Computed values

DD-RSH-CAM predicts that a Naᵢ center in antifluorite sodium selenide in Fm3̄m has a (0/+) thermodynamic transition level above the valence band edge of 4.21 eV and a (0/+) thermodynamic transition level below the conduction band edge of 0.09 eV.